First-principles data

| formula | symmetry | case | theory | remark | result |
|---|---|---|---|---|---|
| Mn$_5$Fe$_2$Co$_3$ | P4/mmm, #123 | - | OFR2 | - | net moment 1.81 μB/atom |
| GdY$_2$Rh$_2$PdTl$_3$ | Amm2, #38 | - | r2SCAN | - | mean Bader charge (Gd) 1.51 e; mean Bader charge (Y) 1.69 e; mean Bader charge (Rh) -1.40 e; mean Bader charge (Pd) -0.78 e; mean Bader charge (Tl) -0.44 e |
| CaBiVO$_5$ | P2$_1$/c, #14 | - | r2SCAN | - | energy above hull 28 meV/atom; cohesive energy 5.40 eV/atom; density 4.89 g/cm³; formation energy with spin-orbit coupling -2.438 eV/atom |
| SrCaAg2Ga2 | P-3m1 | - | rev-vdW-DF2 | without LO-TO splitting | top optical phonon 179 cm-1 |
| Y$_3$Mg$_3$CuAuZn | P-6, #174 | - | r2SCAN | - | plasma frequency 3.77 eV; rms Fermi velocity 3.80 ×10⁵ m/s; resistivity times mean free path 14.6 ×10⁻¹⁶ Ω m²; lowest plasma frequency 3.14 eV; highest plasma frequency 4.79 eV; resistivity times mean free path along best axis 8.81 ×10⁻¹⁶ Ω m² |
| silver sulphide | Cmcm, #63 | - | r2SCAN shifted to the HSE06 gap | - | theoretical onset above band gap 0.18 eV; onset of direct absorption at 10 per μm 2.82 eV; direct absorption at 589 nm 0.00 per μm; efficiency of an ideal solar cell 0.5 μm thick by direct absorption 14.2 % |
| Ni$_8$RhIr$_2$ | C2/m, #12 | - | r2SCAN | - | field gradient Vzz (Rh) -0.77 ×10²¹ V/m²; field gradient's asymmetry (Rh) 0.11 |
| La3ZnAlS7 | P63 | S vacancy, site 6c at 0.1 0.58 0.27 | r2SCAN with HSE06 band edges | further charges may be stable | zero phonon line (hole capture at charge 0) 2.03 eV; relaxation energy (hole capture at charge 0) 0.80 eV; mean phonon energy (hole capture at charge 0) 33 meV; lower bound on the Huang Rhys factor (hole capture at charge 0) 24.1; classical barrier to nonradiative capture (hole capture at charge 0) 0.47 eV; emission peak if radiative (hole capture at charge 0) 1.23 eV |
| 6R-lead(II) iodide | - | - | r2SCAN+rVV10 | - | field gradient Vzz (Pb) 1.33 ×10²¹ V/m²; field gradient's asymmetry (Pb) 0.00; field gradient Vzz (I) 1.35 ×10²¹ V/m²; field gradient's asymmetry (I) 0.00; quadrupole coupling size (I) 22.4 MHz; highest NQR line (I) 6.72 MHz |
| Pt$_7$Cu | Fm-3m, #225 | - | anisotropic Eliashberg theory in r2SCAN | - | superconducting temperature by anisotropic Eliashberg theory in r2SCAN 0.8 K |
| ordered Sn$_{0.25}$Ge$_{0.125}$Si$_{0.625}$ | P-42m, #111 | - | r2SCAN | - | lattice constant a 5.738 Å; lattice constant c 5.784 Å; density 3.928 g/cm³; mean distance to the nearest neighbour 2.447 Å |
| BaPtSb | I4$_1$md, #109 | - | r2SCAN+rVV10 | - | width of hyperbolic range 0.00 eV; mean interband ε2 from 800 to 2500 nm 17 |
| Cu2Mg3Si4O14 | C2/c | - | r2SCAN | - | energy above hull 104 meV/atom; cohesive energy 5.53 eV/atom; density 3.43 g/cm³ |
| Co$_2$Ir$_3$Al$_4$ | Pmmm, #47 | - | mBEEF | - | net moment 0.48 μB/atom |
| Mg$_2$ZrO$_4$ (11-1) surface | C2/m, #12 | top layer O, then O and Mg, from the bulk band edges | HSE06 | - | surface electron affinity 1.49 eV |
| Ba2HgAsSb | P21/m | (010) surface, 14.1 Å film | HSE06 | - | theoretical band gap 1.26 eV |
| monoclinic HfO2 | P21/c | Sr on Hf's site next to Sr on Hf's site | HSE06 | the host may rearrange around Sr_Hf–Sr_Hf(-2) | metastable transition level above valence band (-1/-2) 1.10 eV; metastable transition level below conduction band (-1/-2) 4.59 eV; metastable transition level above valence band (-2/-3) 2.55 eV; metastable transition level below conduction band (-2/-3) 3.14 eV |
| YbSbI$_6$ | C2, #5 | - | r2SCAN+rVV10 | - | field gradient Vzz (Sb) -1.20 ×10²¹ V/m²; field gradient's asymmetry (Sb) 0.36; quadrupole coupling size (Sb) 15.7 MHz; highest NQR line (Sb) 4.60 MHz |
| Sc3BiAs2 | P-3m1 | - | r2SCAN | - | volume 22.5 Å³/atom |
| Ag3RuF8 | C222, no. 21 | - | r2SCAN | - | net moment 0.00 μB/atom |
| cadmium silicon phosphide | I-42d, #122 | hole-type charge carriers | r2SCAN with spin–orbit coupling | - | Seebeck coefficient at 600 K (doping 1e+18 per cm³) 643 μV/K; Seebeck coefficient at 600 K (doping 1e+19 per cm³) 449 μV/K; Seebeck coefficient at 600 K (doping 1e+20 per cm³) 279 μV/K; Seebeck coefficient at 600 K (doping 1e+21 per cm³) 138 μV/K |
| BaAsSe$_2$ | C2, #5 | - | r2SCAN+rVV10 | - | field gradient Vzz (Ba) 6.20 ×10²¹ V/m²; field gradient's asymmetry (Ba) 0.90; quadrupole coupling size (Ba) 35.4 MHz; highest NQR line (Ba) 19.9 MHz; field gradient Vzz (As) -18.5 ×10²¹ V/m²; field gradient's asymmetry (As) 0.45 |
| low-pressure magnesium boron nitride | - | - | r2SCAN | - | shear modulus 35.1 GPa; Young's modulus 94.8 GPa |
| europium stannate | Fd-3m, #227 | - | r2SCAN | - | electrons per atom (filled shells, Sn 5p) 0.9; band centre from the valence band top (filled shells, Sn 5p) -3.84 eV; electrons per atom (filled shells, O 2p) 4.9; band centre from the valence band top (filled shells, O 2p) -2.33 eV |